Computed values

r2SCAN+rVV10 predicts that the TaSi2(0001)–Ti(0001) interface (remark: this method failed its lab check) has an ideal work of separation of 5.03 J m⁻², a min(W_sep, 2γ_metal) of 4.81 J m⁻² and an equilibrium contact angle of 0 deg.
r2SCAN+rVV10 gives CuAu-type NaBi a total magnetic moment per atom of 0.00 μ_B/atom.
r2SCAN gives Y8C3NSe4 (R-3m) a Se 4p orbital occupancy per atom of 4.7 and an occupied Se 4p band center relative to the Fermi level of -4.17 eV.
r2SCAN predicts that PbGeSi4N8 (I-4) (+4.5% shear strain between [100] and [001]) has an effective mass of electrons of 0.42 m0.
r2SCAN predicts that Ca2HfZrO6 (P21/c) has a highest longitudinal-optic (LO) polar mode frequency of 723 1/cm.
r2SCAN+rVV10 gives Cu2Mo(NH3)4(CN)8 (Fdd2) a calculated bandgap energy of 1.23 eV.
r2SCAN gives Ta2MoCo (P4/mmm) a reflectance at 450 nm of 59 %, a reflectance at 550 nm of 56 %, a reflectance at 633 nm of 57 % and a reflectance at 650 nm of 57 %.
r2SCAN with HSE06 band edges predicts that Li vacancy in Li4P2S6 (P-3m1) (site 6h at 0.33 0 0.5) (remark: further charges may be stable) has a number of unpaired spins in charge state 0 of 1 and a number of unpaired spins in charge state -1 of 0.00.
r2SCAN predicts that U2O2Te (I4/mmm) has a U 6d orbital occupancy per atom of 1.6, an occupied U 6d band center relative to the Fermi level of -5.12 eV, a U 5f orbital occupancy per atom of 3.1, an occupied U 5f band center relative to the Fermi level of -0.87 eV, an O 2p orbital occupancy per atom of 4.6 and an occupied O 2p band center relative to the Fermi level of -6.18 eV.
r2SCAN+rVV10 with HSE06 band edges predicts that Al in an interstitial position (Al_{i}) in alpha-germanium telluride (R3m) (in the growth that favours it most) (remark: further charges may be stable) has an E_form at the VBM (q = +3) of 2.16 eV and an E_form at the VBM (q = +2) of 2.52 eV.
HSE06 predicts that GeSnC (I41md) (remark: doubtful: it relaxed to a cell whose proportions differ from the given one's by over 8%) has a volume of 18.3 Å³ per atom.
r2SCAN gives Mo4SiB (P4/mcc) a ΔEf of -0.30 eV/atom.